r2SCAN run on trigonal TlPbGaCl6 (P3) finished: unit-cell volume = 241.2 Å³, number of atoms in the cell = 9, volume per atom = 26.80 Å³